Within PET-OMat-S (machine-learned potential), the Ta-V-Nb compound Ta<sub>9</sub>V<sub>3</sub>Nb<sub>2</sub> [P1] is found to have a unit cell volume (Z = 1) of 242.9 Å³. the sodium copper selenide NaCuSe [P6<sub>3</sub>/mmc] was studied in vdW-DF3-opt2, where its unit cell volume equals 119.1 Å³ and its number of atoms in the cell equals 6. the hafnium tin sulfide HfSnS<sub>4</sub> [Cm] was studied in PET-OMat-S+D3(BJ) (machine-learned potential), where its conventional cell volume equals 266.9 Å³ and its number of formula units Z equals 2. Within DFT (PBEsol), In4SeS3 [Pm] is found to have a volume of the conventional unit cell of 190.1 Å³ and a number of formula units Z of 1. Ga<sub>3</sub>PAs<sub>2</sub> [Imm2] was studied in r²SCAN+D3(BJ), where its volume of the unit cell (Z = 2) equals 258.9 Å³. Within DFT (PBEsol), Y2Rh6Al3B [P-6m2] is found to have a unit cell volume (Z = 1) of 187.9 Å³ and a volume per atom of 15.66 Å³. Within DFT (PBE), Nb2AsP3 [Cm] is found to have a conventional cell volume (12 atoms) of 200.5 Å³ and a volume per atom of 16.71 Å³. the copper tin fluoride CuSnF<sub>6</sub> [R-3] was studied in CHGNet 0.3.0 (machine-learned potential), where its unit cell volume (hexagonal axes) equals 334.4 Å³ and its number of formula units Z equals 3. the aluminum gallium nitride AlGaN<sub>2</sub> [P3m1] was studied in DFT (PBEsol), where its cell volume (4 atoms) equals 43.70 Å³. the silver copper sulfide Ag<sub>5</sub>CuS<sub>3</sub> [C2/m] was studied in DFT (r2SCAN), where its cell volume V (36 atoms) equals 716.4 Å³ and its volume per atom equals 19.90 Å³. Within DFT (PBEsol), MnP-type VS is found to have a cell volume V (Z = 4) of 104.1 Å³. Within DFT (r2SCAN), the barium actinium rhodium oxide Ba<sub>2</sub>AcRhO<sub>6</sub> [C2/m] is found to have a unit cell volume of 324.0 Å³ and a number of formula units Z of 2. Within vdW-DF-cx, B19 TiPd is found to have a conventional cell volume of 60.60 Å³ and a number of atoms in the cell of 4. Bi<sub>2</sub>Te<sub>2</sub>O<sub>7</sub> [C2/m] was studied in DFT (PBEsol), where its unit cell volume equals 354.4 Å³ and its number of atoms in the cell equals 22. rutile MnO<sub>2</sub> was studied in DFT (r2SCAN), where its unit cell volume equals 54.97 Å³, its number of formula units Z equals 2 and its volume per atom equals 9.162 Å³. the Sc-Co-Cu compound Sc<sub>4</sub>CoCu<sub>3</sub> [P4/mmm] was studied in SevenNet-l3i5 (machine-learned potential), where its unit cell volume (8 atoms) equals 134.3 Å³. the Nb-Mn-Fe compound Nb<sub>3</sub>MnFe<sub>2</sub> [P4/mmm] was studied in DFT (PBEsol), where its unit cell volume (Z = 1) equals 83.54 Å³. Within PET-OMat-S (machine-learned potential), Ti4Ag7Au [I4mm] is found to have a volume of the conventional unit cell (24 atoms) of 422.3 Å³ and a volume per atom of 17.59 Å³. the lanthanum zinc nickel oxide La<sub>2</sub>ZnNiO<sub>6</sub> [R-3] was studied in DFT (r2SCAN), where its conventional cell volume (hexagonal axes) equals 345.0 Å³ and its number of formula units Z equals 3. the barium lead selenide BaPb<sub>3</sub>Se<sub>4</sub> [Cmmm] was studied in PET-MAD-S 1.6 (machine-learned potential), where its cell volume V (Z = 2) equals 500.3 Å³. Within PET-MAD-S 1.6 (machine-learned potential), SnSiGeO<sub>6</sub> [P1] is found to have a conventional cell volume of 130.9 Å³ and a number of formula units Z of 1. Within PET-OMat-S (machine-learned potential), the cerium manganese copper silicide Ce<sub>2</sub>MnCuSi<sub>4</sub> [Amm2] is found to have a unit cell volume (16 atoms) of 281.4 Å³. Sn<sub>3</sub>S<sub>2</sub>Se<sub>4</sub> [P-3m1] was studied in rev-vdW-DF2, where its volume of the conventional unit cell equals 226.5 Å³, its number of formula units Z equals 1 and its volume per atom equals 25.17 Å³. Fe2PtNi2 [Cm] was studied in DFT (PBEsol), where its volume of the unit cell (Z = 2) equals 118.1 Å³. BeHg2Te3 [Cmc21] was studied in MACE-MPA-0 (machine-learned potential), where its cell volume V (24 atoms) equals 757.0 Å³ and its volume per atom equals 31.54 Å³. the thorium scandium arsenide ThScAs<sub>2</sub> [P4/mmm] was studied in SCAN, where its unit cell volume (4 atoms) equals 97.79 Å³. Ta<sub>4</sub>Se<sub>5</sub>S<sub>3</sub> [Cm] was studied in rev-vdW-DF2, where its volume of the unit cell equals 508.5 Å³, its number of formula units Z equals 2 and its volume per atom equals 21.19 Å³. Within DFT (PBEsol), cubic perovskite CsHgF<sub>3</sub> [Pm-3m] is found to have a unit-cell volume of 96.01 Å³, a number of formula units Z of 1 and a volume per atom of 19.20 Å³. Within r²SCAN+D3(BJ), InSeI [C2/m] is found to have a unit cell volume of 416.5 Å³ and a number of atoms in the cell of 12. the Ta-Nb-Mo compound TaNb<sub>2</sub>Mo<sub>13</sub> [P4/mmm] was studied in MACE-MPA-0 (machine-learned potential), where its conventional cell volume equals 258.2 Å³ and its number of formula units Z equals 1. Within rev-vdW-DF2, NbSn<sub>2</sub>S<sub>3</sub>Se<sub>3</sub> [R3] is found to have a volume of the conventional unit cell (hexagonal axes, Z = 3) of 659.7 Å³ and a volume per atom of 24.43 Å³. Within DFT (PBEsol), Ru<sub>4</sub>SbP [P4mm] is found to have a unit cell volume of 89.99 Å³, a number of atoms in the cell of 6 and a volume per atom of 15.00 Å³.